Calculations on Al5GaSe6 (Cm) with LDA yield a cell volume (24 atoms) of 572.2 Å³ and a volume per atom of 23.84 Å³.
With BLYP, we obtain for C40 NbSi2 (P6222) a unit cell volume of 139.5 Å³ and a number of atoms in the cell of 9.
With GGA-PBEsol, we obtain for CaHfF$_{6}$ (Fm$\bar{3}$m, No. 225) a unit cell volume of 612.1 Å³ and a number of atoms in the cell of 32.
Calculations on La$_{3}$Ni$_{4}$Al$_{4}$ (I$\bar{4}$3m, No. 217) with r²SCAN yield a unit cell volume of 423.1 Å³ and a number of formula units Z of 2.
With PET-OMat-S+D3(BJ) (machine-learned potential), we obtain for corundum (aluminum(III) oxide) a unit cell volume (hexagonal axes) of 257.7 Å³ and a number of atoms in the cell of 30.
Calculations on Ga2SeS (P-6m2) with PBE+D3(BJ) yield a conventional cell volume of 182.8 Å³ and a number of atoms in the cell of 8.
Calculations on Sr2TeCl2 (P-3m1) with r2SCAN+D3(BJ) yield a conventional cell volume of 158.3 Å³ and a number of atoms in the cell of 5.
With r2SCANh, we obtain for Ni$_{5}$MnTi$_{2}$O$_{12}$ (P1, No. 1) a volume of the unit cell (Z = 1) of 191.0 Å³.
With r2SCAN+rVV10, we obtain for In$_{2}$FeF$_{4}$ (I4/mmm, No. 139) a conventional cell volume of 228.6 Å³, a number of formula units Z of 2 and a volume per atom of 16.33 Å³.
Calculations on ScMnRh2 (Fm-3m) with r²SCAN yield a unit-cell volume (Z = 4) of 243.4 Å³ and a volume per atom of 15.21 Å³.
With r²SCAN, we obtain for NaPbIrH$_{6}$ (F$\bar{4}$3m, No. 216) a cell volume V (Z = 4) of 410.4 Å³ and a volume per atom of 11.40 Å³.
Calculations on Al3P2As (Imm2) with PET-MAD-S 1.6 (machine-learned potential) yield a volume of the conventional unit cell of 255.5 Å³ and a number of atoms in the cell of 12.